## Mg3HgZnS5 [No. 160], biaxial ε_∥ = +1.5%, (11-20) plane
TASK results
calculated direct gap E_g,dir: 2.274 eV